First-principles data

crystal, space group, case, functional, remark, γ_surf [J/m2]
Mg2ZrIr3, Cmmm, "(010) surface, 13.4 Å film", HSE06 hybrid DFT, doubtful: it includes the strain energy of another functional's geometry, 2.42
Cs2Bi2V2WO12, C2/c, (010) surface, r2SCAN meta-GGA, may be polar, 0.52
Ba2La4As3N2, I4/mmm, "(101) surface, thickness t = 14.3 Å", DFT (PBEsol), -, 0.69
GdTa7O19, P-6c2, (10-11) surface, r2SCAN meta-GGA, -, 1.30